{"formula": "TiTaWRh intermetallic", "sg": "F-43m, cubic", "xc": "DFT (r2SCAN)", "nearest-neighbour Ta–W distance [Å]": 2.73, "nearest-neighbour Ti–Rh distance [Å]": 2.73, "nearest-neighbour Ti–W distance [Å]": 2.73}
{"formula": "(NH4)2HAsO4", "sg": "P21/c", "xc": "r2SCAN+rVV10", "convex hull distance ΔE_hull [meV per atom]": 8, "cohesive energy [eV per atom]": 3.67, "theoretical density [g/cm³]": 2.09, "experiment": "density 1.989 g/cm³ (monoclinic, single crystal)"}
{"formula": "ScCuSn intermetallic", "sg": "F-43m, cubic", "xc": "DFT (r2SCAN)", "average volume per atom [Å3/atom]": 19.8}
{"formula": "Chevrel phase CaMo6S8", "xc": "DFT (r2SCAN)", "mean Bader charge on calcium atoms [e]": 1.58, "mean Bader charge on molybdenum atoms [e]": 1.02, "mean Bader charge on sulfur atoms [e]": -0.96}
{"formula": "YRhTe", "sg": "F-43m", "xc": "DFT-PBEsol", "frequency of the lowest Γ-point optical mode (negative values denote imaginary frequencies) [cm⁻¹]": 149.6}
{"formula": "Y4SiCBi", "sg": "Cmcm, orthorhombic", "xc": "DFT (r2SCAN)", "Y 4d partial density of states at the Fermi level per eV per Y atom": 0.85, "Si 3p partial density of states at the Fermi level per eV per Si atom": 0.10, "C 2p partial density of states at the Fermi level per eV per C atom": 0.070, "Bi 6s partial density of states at the Fermi level per eV per Bi atom": 0.009, "Bi 6p partial density of states at the Fermi level per eV per Bi atom": 0.049}
{"formula": "CaTiO3", "sg": "Imma", "xc": "DFT (r2SCAN)", "effective mass of holes in the a direction [mₑ]": 1.2, "m_h* along c [mₑ]": 1.3, "hole effective mass along the b axis [mₑ]": 19}
{"formula": "AgCN", "sg": "R3m, rhombohedral", "xc": "r2SCAN+D3(BJ)", "remark": "doubtful: it relaxed to a cell whose proportions differ from the given one's by over 8%", "frequency of the lowest Γ-point optical mode (negative values denote imaginary frequencies) [cm⁻¹]": 122.2}
{"formula": "ZrAgZn11 intermetallic", "sg": "C2/m, monoclinic", "xc": "DFT (r2SCAN)", "unscreened Drude plasma energy [eV]": 5.02, "minimum unscreened plasma energy over polarizations [eV]": 4.21, "energy of the lowest-lying plasmon [eV]": 12.57, "solar absorptance α_s (opaque) [%]": 37, "visible light transmission (VLT) through a 10 nm film [%]": 18, "spectral width of the indefinite-permittivity range [eV]": 0.00}
{"formula": "tetragonal TaO2(110)/monoclinic Y2SiO5(20-1) contact", "xc": "r2SCAN+rVV10 with HSE06 band edges", "remark": "this method failed a lab check: a barrier's change between two metals on one substrate", "φ_Bn [eV]": 1.77, "φ_Bp [eV]": 4.79}
{"formula": "yttrium ruthenium germanide Y2Ru3Ge", "sg": "R-3m, rhombohedral", "xc": "DFT (r2SCAN)", "Y 4d electron count per atom (filled states)": 2.1, "Y 4d-band center vs. E_F (occupied states) [eV]": -2.44, "Ru 4d electron count per atom (filled states)": 7.3, "Ru 4d-band center vs. E_F (occupied states) [eV]": -2.45, "Ge 4s electron count per atom (filled states)": 1.3, "Ge 4s-band center vs. E_F (occupied states) [eV]": -9.69}
{"formula": "Rb2TlZnCl5", "sg": "I4/mcm", "xc": "r2SCAN+rVV10", "convex hull distance ΔE_hull [meV per atom]": 20, "cohesive energy [eV per atom]": 3.16, "theoretical density [g/cm³]": 3.97, "E_form (SOC) [eV per atom]": -1.780}
{"formula": "WV2SiC4", "sg": "P3m1, trigonal", "xc": "rSCAN", "density of states within about 0.2 eV of the Fermi energy [states/eV per atom]": 0.544}
{"formula": "Ba2(CN2)ICl", "sg": "Cm, monoclinic", "xc": "hybrid DFT (HSE06)", "calculated E_gap [eV]": 5.07}
{"formula": "potassium cobalt oxide K3CoO3", "sg": "P63/m, hexagonal", "xc": "r2SCAN+U", "K 3p electron count per atom (filled states)": 6.0, "VBM-referenced center of mass of the occupied K 3p partial DOS [eV]": -12.86, "Co 3d electron count per atom (filled states)": 6.9, "VBM-referenced center of mass of the occupied Co 3d partial DOS [eV]": -4.26, "O 2p electron count per atom (filled states)": 5.2, "VBM-referenced center of mass of the occupied O 2p partial DOS [eV]": -1.82}
{"formula": "Cu3Te2Se", "sg": "Imm2, orthorhombic", "xc": "DFT (r2SCAN)", "visible light transmission (VLT) through a 10 nm film [%]": 85, "spectral width of the indefinite-permittivity range [eV]": 0.02, "mean imaginary part of the interband dielectric function from 800 to 2500 nm": 16}
{"formula": "C15H10AgN5O4", "sg": "P21, monoclinic", "xc": "r2SCAN+rVV10", "pressure coefficient of the band gap dE_g/dP [meV/GPa]": -88.2, "calculated bandgap volume deformation potential α_V [eV]": 1.41, "calculated rate of change of the minimum vertical gap with the natural logarithm of volume [eV]": 1.34, "modulus of hydrostatic compression [GPa]": 16.0}
{"formula": "beta-Cu2V2O7", "sg": "C2/c", "case": "(11-1) surface, ending in CuO3 over CuO", "xc": "DFT (r2SCAN)", "E_CBM − E_SS (lowest unoccupied surface state) [eV]": 0.53, "mean in-plane tensile surface stress [N/m]": 1.1}
{"formula": "Y4RuPt intermetallic", "sg": "C2/c, monoclinic", "xc": "DFT (r2SCAN)", "elastic constant C46 [GPa]": 1.9}
{"formula": "AgTeSe2", "sg": "I4/mmm, tetragonal", "xc": "DFT (r2SCAN)", "450 nm reflectance [%]": 81, "550 nm reflectance [%]": 89, "633 nm reflectance [%]": 91, "650 nm reflectance [%]": 91}
{"formula": "C18H12BrN3O3", "sg": "P-1, triclinic", "xc": "HSE06+D3", "theoretical density [g/cm³]": 1.715, "mean nearest-neighbor separation [Å]": 1.200, "cell length a [Å]": 5.682, "unit-cell edge length b [Å]": 7.663, "lattice constant c [Å]": 18.10, "mean first-shell distance ⟨R⟩ for the Br site [Å]": 1.895}
{"formula": "Sc3NiRh2In3", "sg": "P-62m", "xc": "DFT (r2SCAN)", "color coordinate L*": 77, "CIELAB a*": -1, "CIELAB yellow-blue coordinate b*": 3, "CIELAB chroma C*": 3}
{"formula": "monoclinic benzene (C6H6)", "xc": "LMBJ", "conduction-band effective mass [mₑ]": 1.89}
{"formula": "La3MgAl2 intermetallic", "sg": "P-3m1, trigonal", "xc": "DFT (r2SCAN)", "interband imaginary permittivity ε″ at 3 eV": 11, "interband imaginary permittivity ε″ at 5 eV": 3.4}
{"formula": "Rh6CuNiAl4", "sg": "I4/mmm", "xc": "DFT (r2SCAN)", "magnetic moment [Bohr magnetons per atom]": 0.15}
{"formula": "YPtBi", "sg": "F-43m", "xc": "DFT (r2SCAN)", "formation enthalpy [eV per atom]": -1.17}
{"formula": "β-Ga2O3", "case": "Ni_Ga center (6-fold site), 25% Ni doping", "xc": "hybrid DFT (HSE06)", "remark": "doubtful: the cells may differ in a second way, such as a distortion that only some of them made, so their differences needn't come from the stated change", "calculated largest E_g near the Fermi energy [eV]": 1.303, "calculated HOMO-LUMO energy gap ΔE_HL [eV]": 1.303, "experiment": "undoped Ga2O3 (C2/m): band gap 4.8 eV"}
{"formula": "Cu8GeSe6", "sg": "Cc", "xc": "DFT (r2SCAN)", "convex hull distance ΔE_hull [meV per atom]": 72, "cohesive energy [eV per atom]": 3.50, "theoretical density [g/cm³]": 6.34, "experiment": "Cu8GeSe6 (α, hexagonal, P63cm): density 6.6 g/cm³"}
{"formula": "C16H11N3", "sg": "P-1", "case": "at 3 GPa", "xc": "r2SCAN+D3(BJ)", "directionally averaged hole effective mass (harmonic mean) [mₑ]": 1.612}
{"formula": "MnPt9Zn2", "sg": "P4/mmm", "xc": "DFT (r2SCAN)", "nearest-neighbour Pt–Zn distance [Å]": 2.74, "d_NN(Pt–Pt) [Å]": 2.75, "nearest-neighbour Mn–Pt distance [Å]": 2.76}
{"formula": "Mo2Al3 intermetallic", "sg": "I4/mmm, tetragonal", "case": "4.5 GPa", "xc": "DFT (r2SCAN)", "cell length a [Å]": 3.291, "lattice constant c [Å]": 13.70, "theoretical density [g/cm³]": 6.107, "mean nearest-neighbor separation [Å]": 2.628, "minimum first-shell coordination distance d_min of Mo [Å]": 2.549, "longest center-to-vertex distance in the Mo coordination polyhedron [Å]": 2.883}
{"formula": "calcium gold nitride Ca3AuN", "sg": "Pnma, orthorhombic", "xc": "DFT (r2SCAN)", "450 nm reflectance [%]": 31, "550 nm reflectance [%]": 13, "633 nm reflectance [%]": 18, "650 nm reflectance [%]": 23}